Simulation summary

Q: What does PBEsol+D3(BJ) give for CdI2-type magnesium bromide (space group P-3m1)?
A: The unit-cell volume is 74.49 Å³ and the number of atoms in the cell is 3.

Q: What does HSE give for SrAuGe (space group P-6m2)?
A: The unit cell volume is 74.33 Å³, the number of formula units Z is 1 and the volume per atom is 24.78 Å³.

Q: What does MS0 give for LiTaOsPb (space group F-43m)?
A: The volume of the conventional unit cell is 257.4 Å³ and the number of atoms in the cell is 16.

Task: estimate the vdW-DF-cx result for In2Bi (space group Fm-3m).
Answer: conventional cell volume (12 atoms) 415.2 Å³

Task: estimate the LDA result for YFe5 (space group P6/mmm).
Answer: unit cell volume 77.89 Å³, number of atoms in the cell 6 and volume per atom 12.98 Å³

Q: What does r²SCAN give for MgNbZn2 (space group P4/mmm)?
A: The volume of the unit cell (4 atoms) is 64.92 Å³.

Q: What does r²SCAN give for CuBiSF2 (space group Cmcm)?
A: The unit cell volume (20 atoms) is 351.8 Å³.

Task: estimate the MACE-MPA-0 (machine-learned potential) result for BaPtInSn2 (space group Imm2).
Answer: cell volume 278.9 Å³, number of atoms in the cell 10 and volume per atom 27.89 Å³

Task: estimate the r²SCAN result for ErTiSi (space group P4/nmm) (remark: doubtful: the run may have ended in a false, metastable or unconverged electronic or spin state).
Answer: unit-cell volume 123.8 Å³ and number of atoms in the cell 6

Q: What does r2SCAN+U give for Mg2Mn3O8 (space group R-3m)?
A: The cell volume (hexagonal axes) is 423.5 Å³ and the number of atoms in the cell is 39.

Q: What does r2SCAN-L give for LaWO4 (space group Cmmm)?
A: The cell volume is 174.3 Å³ and the number of formula units Z is 2.

Q: What does SevenNet-l3i5 (machine-learned potential) give for ordered CuIn0.5Al0.5S2 (space group I-4)?
A: The unit cell volume (16 atoms) is 322.3 Å³.

Task: estimate the r2SCAN+rVV10 result for skutterudite Sn3Ir2Te3.
Answer: unit-cell volume (hexagonal axes, 96 atoms) 2464 Å³

Task: estimate the PET-OMAD-S (machine-learned potential) result for B3AlP4 (space group P3m1).
Answer: volume of the unit cell 107.1 Å³ and number of formula units Z 1

Q: What does GGA-PBEsol give for Mg2SnZnO4 (space group I4mm)?
A: The unit cell volume (Z = 2) is 186.0 Å³ and the volume per atom is 11.62 Å³.

Task: estimate the GGA-PBE result for TiVF6 (space group Fm-3m).
Answer: unit cell volume 481.3 Å³, number of formula units Z 4 and volume per atom 15.04 Å³

Q: What does LDA give for ReNi2 (space group Cmcm)?
A: The cell volume is 137.3 Å³ and the number of atoms in the cell is 12.

Q: What does PET-OMat-S (machine-learned potential) give for CeAu4ZnGa (space group I-4m2)?
A: The cell volume V is 276.7 Å³ and the number of formula units Z is 2.

Task: estimate the GGA-PBEsol result for KNaSe (space group P4/nmm).
Answer: unit-cell volume 185.3 Å³ and number of atoms in the cell 6

Q: What does LDA give for Pb3Hg2S4Se (space group I-4m2)?
A: The conventional cell volume is 610.5 Å³ and the number of formula units Z is 2.

Q: What does MACE-MPA-0 (machine-learned potential) give for NiNbSi2 (space group Pmmm) (remark: doubtful: it relaxed to a cell whose proportions differ from the given one's by over 8%)?
A: The unit cell volume (4 atoms) is 53.09 Å³.

Task: estimate the HSE result for MgIn2SiN4 (space group I-42m).
Answer: unit cell volume (16 atoms) 205.8 Å³

Q: What does r²SCAN give for Ni3RhO6 (space group R3)?
A: The unit cell volume (hexagonal axes) is 282.3 Å³ and the number of formula units Z is 3.

Q: What does HSE give for LiLuRhSb (space group F-43m)?
A: The conventional cell volume is 277.9 Å³ and the number of atoms in the cell is 16.